Calculated properties

Cu4MnSe4 (I-42m, No. 121) by r2SCAN -> calculated VBM–CBM gap 0.00 eV
CoPS (cobalt phosphosulfide) (Pmn2_1, No. 31) by PBEsol+DMFT -> calculated VBM–CBM gap 0.30 eV; vs lab value: CoPS (pyrite-type derivative, tetragonal): band gap 0.4 eV (298 K)
Ga2SeSi (I-42d, No. 122) by r2SCAN -> calculated VBM–CBM gap 1.39 eV
HfN6Zr4 (Cmcm, No. 63) by r2SCAN -> calculated VBM–CBM gap 0.00 eV
GaPt10Sn (P-1, No. 2) by r²SCAN+SOC -> calculated VBM–CBM gap 0.00 eV
CdBeTe2 (Cm) by r²SCAN+rVV10 -> calculated VBM–CBM gap 2.10 eV
GeSeSnTe (Pmn2_1, No. 31) by r²SCAN+rVV10 -> calculated VBM–CBM gap 0.60 eV
pyrite-type silicon diphosphide (Pa-3, No. 205), geometry: r2SCAN by HSE06 with spin-orbit coupling -> calculated VBM–CBM gap 0.00 eV; vs lab value: SiP2 (phase not stated): band gap 2.0 eV
Br8Ge2TlV (P-3, No. 147) by HSE06 -> calculated VBM–CBM gap 2.17 eV
Ag2Cl6Hf (P-31m, No. 162) by HISS+SOC -> calculated VBM–CBM gap 4.79 eV
Cd6HfO8 (Fm-3m, No. 225) by evGW0@r²SCAN -> calculated VBM–CBM gap 1.32 eV
CoFe5Ni2Pd2 (P4/mmm, No. 123), under biaxial strain of +2% in the (001) plane by r2SCAN -> calculated VBM–CBM gap 0.00 eV
Nb2O5 (Pmma) by r2SCAN -> calculated VBM–CBM gap 1.76 eV; vs lab value: Nb2O5 (phase not stated): band gap 3.4 eV (n-type)
K2MgSe6Zr2 (C2/m, No. 12) by HSE06 -> calculated VBM–CBM gap 1.86 eV
Ce2MnSe6Tl3 (C2/m, No. 12) by r²SCAN+rVV10 -> calculated VBM–CBM gap 0.00 eV
FeVO4 (ferric vanadate) (Cmcm, No. 63) by r²SCAN+U -> calculated VBM–CBM gap 2.42 eV; vs lab value: FeVO4 (phase I, P-1): band gap 2.1 eV
Au2BrCl3Cs6 (C2/m, No. 12) by HSE06 -> calculated VBM–CBM gap 3.74 eV
O6Pb2TaTi (P4/mmm, No. 123) by vdW-DF-C09 -> calculated VBM–CBM gap 0.00 eV
BMgPd3 (Cm, No. 8) by r2SCAN -> calculated VBM–CBM gap 0.00 eV
Au2LaLuO6 (R32, No. 155) by MS2 -> calculated VBM–CBM gap 0.00 eV
Mg4N4Ti (P-1, No. 2) by HSE06 -> calculated VBM–CBM gap 2.78 eV
CsH3Zn (P2_1/c, No. 14) by HSE06 -> calculated VBM–CBM gap 4.65 eV
AuInSc (P-62m, No. 189) by r2SCAN -> calculated VBM–CBM gap 0.00 eV
CaSe2 (I4/mcm, No. 140) by r2SCAN -> calculated VBM–CBM gap 0.76 eV
La3Ni2O8Sr (Amm2, No. 38) by HSE06 -> calculated VBM–CBM gap 1.38 eV
CrFeIr2 (Pmmm, No. 47), under biaxial strain of +1% in the (001) plane by HSE06 -> calculated VBM–CBM gap 0.00 eV
chalcopyrite-type CuN2P, +1.6% uniaxial strain parallel to [001] by DSH -> calculated VBM–CBM gap 4.13 eV
C6H10Br2HgN2S4 (P-1, No. 2) by HSE06 -> calculated VBM–CBM gap 3.98 eV
CSi7Sn4 (P3m1, No. 156) by LDA -> calculated VBM–CBM gap 0.00 eV
CsSe2U (R-3m, No. 166) by HSE06 -> calculated VBM–CBM gap 0.66 eV
Br2RuTh2 (R-3m, No. 166) by HSE06 -> calculated VBM–CBM gap 0.00 eV
Br4Cs2Ra (I-42d, No. 122) by HSE06 -> calculated VBM–CBM gap 5.31 eV